Simulation summary

LiSrGaN2 (C2/m) was studied in r2SCAN meta-GGA, where its volume of the conventional unit cell (60 atoms) equals 777.6 Å³.

ordered HgTe₀.₂₅S₀.₇₅ (No. 215) was studied in SOGGA11, where its volume of the unit cell (8 atoms) equals 249.1 Å³.